We ran r2SCAN+rVV10 on C10H22N4O8 (space group P1) and found that its cell volume V (Z = 1) is 352.0 Å³. We ran GGA-PBEsol on Mg2ZnNiO4 (space group Cmmm) (remark: not the ground state) and found that its unit-cell volume (Z = 2) is 148.9 Å³. When LiCd2P2 (space group I4/mmm, tetragonal) is calculated with GGA-PBE, the conventional cell volume is 216.9 Å³, the number of atoms in the cell is 10 and the volume per atom is 21.69 Å³. We ran LDA+U on VMoF6 (space group R-3, rhombohedral) (remark: doubtful: it relaxed to a cell whose proportions differ from the given one's by over 8%) and found that its conventional cell volume (hexagonal axes, Z = 3) is 286.9 Å³. When NaCa4AgSn2 (space group R-3m, rhombohedral) is calculated with r²SCAN, the unit cell volume (hexagonal axes, Z = 3) is 673.7 Å³ and the volume per atom is 28.07 Å³. When YSc3Al2N6 (space group P2/m, monoclinic) is calculated with HSE, the unit cell volume is 131.6 Å³ and the number of formula units Z is 1. We ran r²SCAN on Mn3FeBeB3 (space group Pm, monoclinic) and found that its conventional cell volume (Z = 1) is 68.48 Å³. We ran PET-OMAD-S (machine-learned potential) on Sc2In2YN5 (space group R-3m, rhombohedral) and found that its unit cell volume (hexagonal axes, Z = 3) is 369.9 Å³. We ran r²SCAN on ordered AlP0.25As0.25Sb0.5 (space group Amm2, orthorhombic) and found that its cell volume is 405.6 Å³ and its number of atoms in the cell is 16. We ran GGA-PBEsol on Mg4Bi2O (space group I4/mmm, tetragonal) and found that its unit cell volume (14 atoms) is 282.2 Å³. When Cs2K2OI2 (space group I4/mmm, tetragonal) is calculated with vdW-DF-C09, the unit cell volume is 516.6 Å³ and the number of formula units Z is 2. We ran r²SCAN on Cr9Si7 (space group P312) and found that its unit cell volume is 199.5 Å³ and its number of atoms in the cell is 16. We ran PBE+D3(BJ) on 3C-AlN and found that its unit cell volume (Z = 4) is 83.34 Å³ and its volume per atom is 10.42 Å³. We ran r²SCAN on Ru2GaAl3 (space group C2) and found that its unit cell volume (12 atoms) is 165.2 Å³. When Rb2SnH6 (space group Fm-3m, cubic) is calculated with r2SCAN+SOC, the volume of the unit cell (Z = 4) is 624.2 Å³. We ran AM05 on K2CaCdSb2 (space group P-4m2, tetragonal) and found that its cell volume V is 205.7 Å³ and its number of formula units Z is 1.